{"formula": "MgH2", "sg": "Pa-3, #205", "xc": "DFT (PBEsol)", "unit cell volume [Å³]": 109.4, "number of atoms in the cell": 12}
{"formula": "C12H8N2Te4", "sg": "P-1, #2", "xc": "r2SCAN+D3(BJ)", "unit cell volume [Å³]": 334.8, "number of formula units Z": 1}
{"formula": "Sr6Ga5N", "sg": "R-3c", "xc": "r2SCAN meta-GGA", "unit cell volume (hexagonal axes, Z = 6) [Å³]": 1986}
{"formula": "brownmillerite-type Ca2Al2O5", "xc": "SevenNet-0 (machine-learned potential)", "unit cell volume (Z = 4) [Å³]": 418.9, "volume per atom [Å³]": 11.64}
{"formula": "Cs2Li4ReO6", "sg": "P-3m1, #164", "xc": "DFT (PBEsol)", "unit cell volume (Z = 1) [Å³]": 168.5}
{"formula": "Al4BAs3Sb2", "sg": "R3m, #160", "xc": "PET-OMat-S (machine-learned potential)", "unit cell volume (hexagonal axes) [Å³]": 727.5, "number of atoms in the cell": 30}
{"formula": "Cs2Rb2KCuBi2", "sg": "R-3m, #166", "xc": "DFT (PBEsol)", "unit cell volume (hexagonal axes) [Å³]": 995.2, "number of atoms in the cell": 24}
{"formula": "L12 AlCo3", "xc": "optB88-vdW", "unit cell volume (4 atoms) [Å³]": 45.22}
{"formula": "YIn(PO4)2", "sg": "I-4m2, #119", "xc": "r2SCAN meta-GGA", "unit cell volume [Å³]": 276.5, "number of formula units Z": 2}
{"formula": "BiAsO3", "sg": "P21/m", "xc": "r2SCAN+rVV10", "unit cell volume (Z = 2) [Å³]": 161.1}
{"formula": "Hf2RuAl3", "sg": "P6_3/mmc, #194", "xc": "r2SCAN meta-GGA", "unit cell volume [Å³]": 200.2, "number of atoms in the cell": 12, "volume per atom [Å³]": 16.68}
{"formula": "K2SeBr6", "sg": "Fm-3m", "xc": "MACE-MPA-0+D3(BJ) (machine-learned potential)", "unit cell volume [Å³]": 1159, "number of atoms in the cell": 36, "volume per atom [Å³]": 32.19}